crystal & space group & functional & remark & result \\
\hline
MoCuTeO$_{6}$ & #113 & r2SCAN+U+rVV10 & - & energy above hull 58 meV/atom; density 5.51 g/cm³; formation energy with spin-orbit coupling -1.361 eV/atom \\
Hf2ZrSe6 & C2/m & r2SCAN+rVV10 & - & energy above hull 9 meV/atom; cohesive energy 5.50 eV/atom; density 6.54 g/cm³; formation energy with spin-orbit coupling -1.543 eV/atom \\
C$_{6}$H$_{18}$Cl$_{2}$MnN$_{18}$O$_{4}$ & #143 & r2SCAN+rVV10 & - & energy above hull 440 meV/atom; cohesive energy 4.01 eV/atom; density 1.94 g/cm³ \\
PaPb$_{3}$Tl$_{2}$Se$_{6}$ & #12 & r2SCAN+rVV10 & - & energy above hull 16 meV/atom; cohesive energy 3.95 eV/atom; density 8.04 g/cm³; formation energy with spin-orbit coupling -0.782 eV/atom \\
FeP2O7 & C2/m & r2SCAN+U & - & energy above hull 127 meV/atom; density 3.04 g/cm³ \\
C7H8AgN5O3 & P-1 & r2SCAN+rVV10 & - & energy above hull 370 meV/atom; cohesive energy 4.63 eV/atom; density 2.37 g/cm³ \\
Cr$_{2}$ZnBaO$_{8}$ & #148 & r²SCAN & - & energy above hull 29 meV/atom; cohesive energy 4.92 eV/atom; density 4.51 g/cm³ \\
Ba2SrCaSb2O & Immm & r2SCAN+rVV10 & - & energy above hull 9 meV/atom; cohesive energy 4.33 eV/atom; density 5.00 g/cm³; formation energy with spin-orbit coupling -1.894 eV/atom \\
RuBrCl$_{6}$ & #15 & r2SCAN+rVV10 & - & energy above hull 42 meV/atom; cohesive energy 2.52 eV/atom; density 2.96 g/cm³ \\
CrAlFeO$_{4}$ & #15 & r2SCAN+U & - & energy above hull 0.0 meV/atom; density 4.67 g/cm³ \\
BiMg$_{2}$Cs$_{2}$Sb & #99 & r2SCAN+rVV10 & - & energy above hull 1 meV/atom; cohesive energy 2.45 eV/atom; density 4.88 g/cm³; formation energy with spin-orbit coupling -0.688 eV/atom \\
C$_{30}$H$_{44}$P$_{2}$PtS$_{2}$ & #2 & r2SCAN+rVV10 & - & energy above hull 147 meV/atom; cohesive energy 4.54 eV/atom; density 1.63 g/cm³; formation energy with spin-orbit coupling -0.064 eV/atom \\
Mn$_{2}$BaCs$_{3}$Br$_{9}$ & #164 & r2SCAN+U+rVV10 & - & energy above hull 58 meV/atom; density 4.23 g/cm³ \\
MgCu$_{2}$O$_{4}$ & #88 & r²SCAN & - & energy above hull 12 meV/atom; cohesive energy 4.27 eV/atom; density 5.33 g/cm³ \\
NpLi$_{2}$K$_{2}$Se$_{4}$ & #12 & r2SCAN+rVV10 & - & energy above hull 0.0 meV/atom; cohesive energy 3.88 eV/atom; density 4.62 g/cm³; formation energy with spin-orbit coupling -1.561 eV/atom \\
Lu2PdO4 & Cmce & r²SCAN & - & energy above hull 35 meV/atom; cohesive energy 6.34 eV/atom; density 9.83 g/cm³ \\
MgPbCa$_{2}$Br$_{8}$ & #10 & r2SCAN+rVV10 & - & energy above hull 37 meV/atom; cohesive energy 3.57 eV/atom; density 4.19 g/cm³; formation energy with spin-orbit coupling -1.777 eV/atom \\
Lu6IrO12 & R-3 & r²SCAN & - & energy above hull 0.0 meV/atom; cohesive energy 6.77 eV/atom; density 9.85 g/cm³; formation energy with spin-orbit coupling -3.233 eV/atom \\
CsAuPuS3 & Cmcm & r2SCAN+rVV10 & - & energy above hull 0.0 meV/atom; cohesive energy 4.32 eV/atom; density 6.89 g/cm³ \\
PuY$_{6}$O$_{12}$ & #148 & r²SCAN & - & energy above hull 0.0 meV/atom; cohesive energy 6.95 eV/atom; density 6.06 g/cm³; formation energy with spin-orbit coupling -3.714 eV/atom \\
Ag$_{2}$Cs$_{3}$F$_{9}$ & #164 & r²SCAN & - & energy above hull 25 meV/atom; cohesive energy 3.17 eV/atom; density 4.86 g/cm³ \\
C$_{22}$H$_{12}$F$_{8}$N$_{6}$NiO$_{2}$ & #2 & r2SCAN+rVV10 & - & energy above hull 315 meV/atom; cohesive energy 5.20 eV/atom; density 2.03 g/cm³ \\
NH4LuP2O7 & P2_1/c & r²SCAN & - & energy above hull 0.0 meV/atom; cohesive energy 5.10 eV/atom; density 3.51 g/cm³ \\
TbPmLi$_{2}$Te$_{4}$ & #10 & r2SCAN+rVV10 & 4f levels left out & energy above hull 0.0 meV/atom; density 5.91 g/cm³; formation energy with spin-orbit coupling -1.515 eV/atom \\